Co2Ni3 (#12) by r2SCAN + spin-orbit coupling -> magnetocrystalline anisotropy constant 0.87 MJ/m³, magnetocrystalline anisotropy energy 0.058 meV per magnetic atom, anisotropy field 1.7 T, magnetic hardness parameter 0.82, BH_max limit 320 kJ/m³, spin contribution to the magnetization 1.27 T; vs experimental value: Co0.4Ni0.6 (alloy, Fm-3m): magnetic anisotropy constant -0.0074 MJ/m³ (293 K, K1; composition in %); Ni0.6Co0.4 (alloy, fcc, Fm-3m): saturation magnetisation 1.16 T
YMn2CP (#63) by r2SCAN + spin-orbit coupling -> magnetocrystalline anisotropy constant 0.32 MJ/m³, magnetocrystalline anisotropy energy 0.070 meV per magnetic atom
Ti2IrAl3 (#194) by r2SCAN + spin-orbit coupling -> magnetocrystalline anisotropy constant 2.39 MJ/m³, magnetocrystalline anisotropy energy 0.69 meV per magnetic atom, anisotropy field 21 T, magnetic hardness parameter 6.07, BH_max limit 16 kJ/m³, spin contribution to the magnetization 0.29 T
Sc8FeAl2 (C2/m) by r2SCAN + spin-orbit coupling -> magnetocrystalline anisotropy constant 0.036 MJ/m³, magnetocrystalline anisotropy energy 0.053 meV per magnetic atom
CaFe2Si3 (#63) by r2SCAN + spin-orbit coupling -> magnetocrystalline anisotropy constant 0.072 MJ/m³, magnetocrystalline anisotropy energy 0.020 meV per magnetic atom
Fe4RuIr5 (#123) by r2SCAN + spin-orbit coupling -> magnetocrystalline anisotropy constant -5.03 MJ/m³, magnetocrystalline anisotropy energy -1.1 meV per magnetic atom
MnRuIr2 (#123) by r2SCAN + spin-orbit coupling -> magnetocrystalline anisotropy constant -7.13 MJ/m³, magnetocrystalline anisotropy energy -2.4 meV per magnetic atom
Fe4RhIr3 (Pmmm) by r2SCAN + spin-orbit coupling -> magnetocrystalline anisotropy constant 1.44 MJ/m³, magnetocrystalline anisotropy energy 0.24 meV per magnetic atom
O3-LiCrO2 by r2SCAN + spin-orbit coupling -> magnetocrystalline anisotropy constant 0.19 MJ/m³, magnetocrystalline anisotropy energy 0.042 meV per magnetic atom
ScHf4Co5 (P4/mmm) by r2SCAN + spin-orbit coupling -> magnetocrystalline anisotropy constant 1.11 MJ/m³, magnetocrystalline anisotropy energy 0.22 meV per magnetic atom, anisotropy field 9.4 T, magnetic hardness parameter 3.98, BH_max limit 18 kJ/m³, spin contribution to the magnetization 0.30 T
BiFeO3 (C2/c) by r2SCAN + spin-orbit coupling -> magnetocrystalline anisotropy constant 0.092 MJ/m³, magnetocrystalline anisotropy energy 0.036 meV per magnetic atom
Ba2GaRuO6 (#225) by r2SCAN + spin-orbit coupling -> magnetocrystalline anisotropy constant 0.25 MJ/m³, magnetocrystalline anisotropy energy 0.20 meV per magnetic atom
TiCoRhIr (#47) by r2SCAN + spin-orbit coupling -> magnetocrystalline anisotropy constant 5.52 MJ/m³, magnetocrystalline anisotropy energy 1.9 meV per magnetic atom
orthorhombic LiMnO2 by r2SCAN + spin-orbit coupling -> magnetocrystalline anisotropy constant 2.75 MJ/m³, magnetocrystalline anisotropy energy 0.63 meV per magnetic atom
Co2Rh5Ir3 (#12) by r2SCAN + spin-orbit coupling -> magnetocrystalline anisotropy constant 1.22 MJ/m³, magnetocrystalline anisotropy energy 0.51 meV per magnetic atom
Y2MoCrC3 (Cm) by r2SCAN + spin-orbit coupling -> magnetocrystalline anisotropy constant 0.14 MJ/m³, magnetocrystalline anisotropy energy 0.086 meV per magnetic atom, spin contribution to the magnetization 0.11 T